- FeGe<sub>2</sub>O<sub>4</sub> (#74): r²SCAN+U field gradient Vzz (Fe) 16.0 ×10²¹ V/m², field gradient's asymmetry (Fe) 0.10
- ZrSnSe2 (R-3m): r²SCAN+rVV10 mean Bader basin volume (Zr) 13.5 Å³, mean Bader basin volume (Sn) 33.7 Å³, mean Bader basin volume (Se) 29.3 Å³